Compound  Symmetry  Case  Functional  Remark  Result
Cu2IrO6  Pnnm  -  r2SCAN  -  reflectance (450 nm) 56 %; reflectance (550 nm) 56 %; reflectance (633 nm) 58 %; reflectance (650 nm) 57 %
monoclinic Zr4SrN6(001)  P2/m, No. 10  -  r2SCAN  may be polar  surface energy 1.94 J/m²
cubic InCo  Pm-3m, No. 221  -  r²SCAN+rVV10  -  density of states within about 0.2 eV of the Fermi level 0.593 states/eV per atom; mean Fermi velocity 5.359 10⁵ m/s; spin polarisation near the Fermi level -26.50 %; largest spin moment on one atom 0.896 μB
monoclinic In5YO9  Cm, No. 8  -  PBEsol  -  volume 12.5 Å³ per atom
tetragonal Co2ThPrC2  P-4m2, No. 115  -  r2SCAN  -  energy of formation -0.26 eV per atom
monoclinic Cu4KAsS4  P2_1, No. 4  Se_As center  HSE06  -  transition level above valence band (+1/-1) 0.77 eV; transition level below conduction band (+1/-1) 1.47 eV; transition level above valence band (-1/-3) 1.87 eV; transition level below conduction band (-1/-3) 0.37 eV
tetragonal Cr2Ge  I4/mcm, No. 140  -  r2SCAN  -  largest atomic moment 3.12 μB; magnetisation 0.00 T; size of the spin polarisation at Fermi level 0.00 %
monoclinic TiHf2Se6  C2/m, No. 12  -  r²SCAN+D3(BJ)  -  volume 24.1 Å³ per atom
MnHfSnO6  P42nm  at 600 K  r²SCAN+U  -  frequency below which heat is carried in 100 nm grains (50%) 91 cm-1; frequency below which heat is carried in 100 nm grains (90%) 257 cm-1
rhombohedral Ga4BAs5  R3m, No. 160  -  r2SCAN  doubtful: the gap is so narrow that the bands may be inverted  mean electron mass 0.08 electron masses
triclinic C14H12CoN2O10  P-1, No. 2  -  HSE06  -  calculated band gap 2.74 eV
triclinic HgCd5Te6  P1, No. 1  -  HSE06  -  lattice constant a 4.644 Å; lattice constant b 8.036 Å; lattice constant c 12.28 Å
La2PdAl3  P63/mmc  -  r2SCAN  -  electrons per atom (filled shells, Al 3p) 2.1; band centre from the Fermi level (filled shells, Al 3p) -2.53 eV
orthorhombic Sc4AsTe3  Cmmm, No. 65  -  r2SCAN  -  phonon energy below which half of the resistivity at 77 K lies 12 meV
trigonal Pt2SrO6  P-31m, No. 162  for T = 600 K  r2SCAN  -  frequency below which heat is carried (50%) 62 cm-1; frequency below which heat is carried (90%) 188 cm-1
Ca2Ni2Al  C2/c  -  r2SCAN  -  unscreened plasma energy of free electrons 2.67 eV; least unscreened plasma energy over polarisations 1.92 eV; lowest plasmon 11.86 eV; plasmonic quality −ε1/ε2 at 633 nm 0.48; sunlight absorbed by an opaque piece 38 %; daylight through a 10 nm film 30 %